r2SCAN predicts that Ag5Pt2 (space group I4/mmm) has a density of states within about 0.2 eV of the Fermi level of 0.547 states/eV per atom, a shear modulus (Hill average) of 40.05 GPa, a Young's modulus (Hill average) of 109.4 GPa, an elastic constant C11 of 216.3 GPa, an elastic constant C12 of 84.51 GPa and an elastic constant C13 of 115.1 GPa. TASK gives Ru6PtNi2 (space group P-3m1) (at 1.5 GPa) a density of states within about 0.2 eV of the Fermi level of 1.169 states/eV per atom. HSE06 predicts that the (100) surface plane of ZrMoGe (space group Pnma) (14.0 Å film) has a density of states within about 0.2 eV of the Fermi level of 0.416 states/eV per atom. r2SCAN gives NbPd3 (space group P63/mmc) a density of states within about 0.2 eV of the Fermi level of 0.531 states/eV per atom. PBEsol gives PtPd2Zn6 (space group C2/m) a density of states within about 0.2 eV of the Fermi level of 0.253 states/eV per atom. r2SCAN predicts that LaPd (space group P6_3/mmc) has a density of states within about 0.2 eV of the Fermi level of 0.671 states/eV per atom and a mean Fermi velocity of 4.522 10⁵ m/s. PBEsol gives La2Pt4ZnAg3 (space group C222) (-2% biaxial strain in the (100) plane) a density of states within about 0.2 eV of the Fermi level of 0.405 states/eV per atom, an energy relative to the unstrained cell of 9.698 meV/atom and a mean in-plane stress, positive in tension of -3.865 GPa. HSE06 predicts that the (11-20) surface of Mg4IrPtSi2 (space group P-6m2) (10.5 Å film) has a density of states within about 0.2 eV of the Fermi level of 0.228 states/eV per atom. HSEsol gives Mg3TiPd4 (space group P4/mmm) (remark: doubtful) a density of states within about 0.2 eV of the Fermi level of 0.352 states/eV per atom. LDA (VWN) predicts that Ta2W3C2N3 (space group Amm2) has a density of states within about 0.2 eV of the Fermi level of 0.192 states/eV per atom. PBEsol gives Ca2Cu2AsSb (space group P-6m2) (+1.2% biaxial strain in the (10-10) plane) a density of states within about 0.2 eV of the Fermi level of 0.197 states/eV per atom, an energy relative to the unstrained cell of 2.234 meV/atom and a mean in-plane stress, positive in tension of 1.389 GPa. HSE06 predicts that Ba4Sn (space group I4/m) has a density of states within about 0.2 eV of the Fermi level of 0.721 states/eV per atom, a shear modulus (Hill average) of 6.67 GPa, a Young's modulus (Hill average) of 16.77 GPa, an elastic constant C11 of 13.87 GPa, an elastic constant C12 of 8.36 GPa and an elastic constant C13 of 7.81 GPa. rVV10 gives CaAuLi (space group Imm2) (at 4.5 GPa) a density of states within about 0.2 eV of the Fermi level of 0.465 states/eV per atom. r2SCAN predicts that Ta2V2WMo (space group P4mm) has a density of states within about 0.2 eV of the Fermi level of 1.048 states/eV per atom. WC predicts that LaRuC2 (space group Cmcm) has a density of states within about 0.2 eV of the Fermi level of 0.581 states/eV per atom. WC gives the (110) surface plane of ZrTiNbN3 (space group I4mm) (6.6 Å film) a density of states within about 0.2 eV of the Fermi level of 0.424 states/eV per atom. r²SCAN+rVV10 predicts that Fe2Pd3Cu (space group P4/mmm) has a density of states within about 0.2 eV of the Fermi level of 0.627 states/eV per atom, a spin polarisation near the Fermi level of -60.00 % and a largest spin moment on one atom of 3.308 μB. r2SCAN gives AgCuPS4 (space group I-4) a density of states within about 0.2 eV of the Fermi level of 0.646 states/eV per atom. MVS gives CoPtNiSi3 (space group Pmm2) (-3.6% uniaxial strain along [100], other dimensions held) a density of states within about 0.2 eV of the Fermi level of 0.507 states/eV per atom. BLYP gives B4N3As (space group P3m1) (+1.2% biaxial strain in the (0001) plane) a density of states within about 0.2 eV of the Fermi level of 0.098 states/eV per atom and a mean in-plane stress, positive in tension of 5.837 GPa. r2SCAN predicts that In4N2PAs (space group Pm) (+2.25% shear strain between [010] and [001]) has a density of states within about 0.2 eV of the Fermi level of 0.129 states/eV per atom, an energy relative to the unstrained cell of 1.112 meV/atom and a shear stress of 0.729 GPa. PBEsol gives Ag7Al (space group Fm-3m) a density of states within about 0.2 eV of the Fermi level of 0.209 states/eV per atom. HSE06 predicts that Mg2TiCd (space group P4/mmm) (remark: not the ground state) has a density of states within about 0.2 eV of the Fermi level of 0.313 states/eV per atom, a spin polarisation near the Fermi level of -54.41 %, a shear modulus (Hill average) of 37.33 GPa, a Young's modulus (Hill average) of 91.23 GPa, an elastic constant C11 of 89.06 GPa and an elastic constant C12 of 41.71 GPa. BEEF-vdW gives Ni2AgSn4 (space group R-3m) a density of states within about 0.2 eV of the Fermi level of 0.388 states/eV per atom. MS-B86bl predicts that RhCu2Mg3 (space group P4/mmm) has a density of states within about 0.2 eV of the Fermi level of 0.328 states/eV per atom. HISS predicts that Ba2CaLaSb2 (space group P-4m2) (remark: doubtful: the average over energy may be far from the value at the Fermi level itself, and can even change the other way) has a density of states within about 0.2 eV of the Fermi level of 1.209 states/eV per atom. r2SCAN predicts that PtRuAl2 (space group Fm-3m) has a density of states within about 0.2 eV of the Fermi level of 0.273 states/eV per atom, a mean Fermi velocity of 4.817 10⁵ m/s, a Drude plasma energy (mean over directions) of 4.417 eV and a resistivity times mean free path, ρλ (mean over directions) of 20.36 10⁻¹⁶ Ω m². HSE06 gives Ga3TiSn2N2 (space group P3m1) a density of states within about 0.2 eV of the Fermi level of 0.309 states/eV per atom. r²SCAN+rVV10 gives InAuNiSn (space group P3m1) a density of states within about 0.2 eV of the Fermi level of 0.474 states/eV per atom and a mean Fermi velocity of 8.012 10⁵ m/s. r2SCAN gives USbAs (space group P4/nmm) a density of states within about 0.2 eV of the Fermi level of 1.042 states/eV per atom, a spin polarisation near the Fermi level of 58.82 % and a largest spin moment on one atom of 1.961 μB. r2SCAN predicts that Zr4PdAu (space group P4/mmm) has a density of states within about 0.2 eV of the Fermi level of 0.542 states/eV per atom. Experimentally, VB2 (P6/mmm) has a Young's modulus of 510 GPa. r2SCAN gives AlB2-type vanadium diboride a density of states within about 0.2 eV of the Fermi level of 0.380 states/eV per atom, a mean Fermi velocity of 5.144 10⁵ m/s, a shear modulus (Hill average) of 256.3 GPa, a Young's modulus (Hill average) of 596.8 GPa, an elastic constant C11 of 719.0 GPa and an elastic constant C12 of 122.5 GPa.